r2SCAN+rVV10 run on rutile-type GeO2(110)/Cu(111) interface (remark: this method failed a lab check: a work of adhesion's change between two substrates) finished: ideal work of separation (W_sep) = 1.30 J/m^2, effective work of adhesion min(W_sep, 2γ_metal) = 1.30 J/m^2, Young contact angle θ_Y = 107 deg
HSE06 run on LiSeH·H2O (C2/m) finished: calculated band gap E_g = 4.59 eV
r2SCAN+D4 run on Bi2Te3 (bismuth telluride) (P-31c) finished: interlayer slip barrier per unit area = 0.48 meV Å⁻², interlayer sliding barrier (at the harder gap if there are two) = 0.48 meV Å⁻²
r²SCAN run on Ce3Nd5N8 (R-3m) finished: avg. Bader vol. (Ce) = 17.9 Å3, avg. Bader vol. (Nd) = 17.8 Å3, avg. Bader vol. (N) = 15.7 Å3
r2SCAN + SOC run on AuGeTm (P6_3mc) (remark: The undoped crystal's own electrons and holes change the coefficient by 10 μV/K or more up to 10²⁰ per cm³ at 300 K, up to 10²⁰ at 600 K and up to 10²⁰ at 900 K, and the second set's often at heavier doping and lower temperature too. Those values, of which some even have their sign reversed, hang on the overlap, and on giving electrons and holes the same relaxation time. r2SCAN can close a real gap) finished: equilibrium electron-hole pair density of the undoped crystal at 300 K = 1.5e+20 cm^-3, equilibrium electron-hole pair density of the undoped crystal at 600 K = 2.1e+20 cm^-3, equilibrium electron-hole pair density of the undoped crystal at 900 K = 2.8e+20 cm^-3
TASK run on AlHRbSb (R3m), (11-20) slab, thickness t = 4.4 Å finished: surface ionization potential = 3.70 eV
vdW-DF-C09 run on ordered Sr2LaAl0.5In0.5O (I4/mmm) finished: calculated band gap E_g = 0.00 eV
r²SCAN run on Fe2MgO6S2Sr4 (P-4m2) finished: mean atomic spin moment of iron including its induced spin density = 4.8 μB
r²SCAN run on LiLuW2O8 (P2/c) finished: elastic constant C44 = 34.6 GPa, elastic constant C55 = 50.1 GPa, elastic constant C66 = 61.6 GPa, elastic constant C15 = -10.5 GPa, elastic constant C25 = 25.7 GPa, elastic constant C35 = -4.0 GPa
r2SCAN+U run on MgFe3Cr2V(PO4)6 (P1) finished: cell volume per atom = 12.1 Å³/atom
r²SCAN run on In5Pd2Y4 (P2/m) finished: spectral width of the hyperbolic regime = 0.00 eV, interband ε_2 averaged over 800–2500 nm = 39
r2SCAN+rVV10 run on Ag2GeHgSe2Te2 (C2) finished: calculated band gap E_g = 0.23 eV